When Br2EuO2SrV [I4mm] is calculated with r²SCAN+U, the formation energy relative to the convex hull is 102 meV/atom and the crystallographic density Dx is 5.75 g/cm3.
When LiLaSn2 intermetallic [Cmcm] is calculated with r2SCAN, the electric field gradient Vzz at Li is 0.03 ×10²¹ V/m², the electric field gradient Vzz at La is -3.07 ×10²¹ V/m², the La quadrupolar asymmetry parameter ηQ is 0.10, the modulus of the lanthanum nuclear quadrupole coupling e²Qq/h is 15.3 MHz and the highest NQR transition frequency for La is 3.27 MHz.
We ran r2SCAN on GeKNO [Pca21] (T = 600 K) and found that its phonon frequency at which cumulative κ_lat reaches 50% of the total is 61 1/cm and its phonon frequency at which cumulative κ_lat reaches 90% of the total is 353 1/cm.
When strontium lanthanum silicide (Sr3LaSi8) [P-4m2] (spin-orbit: if heavy) is calculated with isotropic Eliashberg theory in r²SCAN, the superconducting Tc within the isotropic approximation to Eliashberg theory is 0.5 K.
When Mn2PtNi9 intermetallic [P-3m1] is calculated with PBEsol, the lattice parameter a is 5.011 Å, the c lattice constant is 6.142 Å, the crystallographic density Dx is 10.36 g/cm3, the average distance from each atom to its closest neighbor is 2.481 Å and the min. internuclear distance is 2.469 Å.
When K3Sr2BiO6 [C2/m] is calculated with r2SCAN, the valence-band hole effective mass at an angle of 5° to a is 3.3 m0, the hole eff. mass (b direction) is 4.5 m0 and the m* of holes at 5° from the normal to (001) is 18 m0.
We ran PBEsol on the point defect S_Cl in As2Ba4ClI [P2/m] (1 out of 4) and found that its net spin magnetisation per cell is 0.999 μB and its maximum local spin moment is 0.238 μB.
We ran HSE06 on the point defect F_O in ZrCuSiAs-type AsLaOZn and found that its (+/0) CTL above the VBM is 1.31 eV and its (+/0) CTL below the CBM is 0.00 eV.